triclinic MnMg2SbO6 (P1)
functional: r2SCAN+U
remark: without scattering by spins
a-axis lattice thermal conductivity κ_lat at 300 K (r2SCAN+U, phonon BTE): 12.20 W/(m·K)
b-axis κ_L at 300 K from the phonon BTE with r2SCAN+U: 11.40 W/(m·K)
lattice thermal conductivity along the c axis at 300 K (BTE, r2SCAN+U): 12.87 W/(m·K)
maximum directional κ_L at 300 K from the r2SCAN+U phonon Boltzmann transport equation: 12.93 W/(m·K)
average lattice thermal conductivity of the isotopically pure crystal at 300 K (BTE, r2SCAN+U): 11.62 W/(m·K)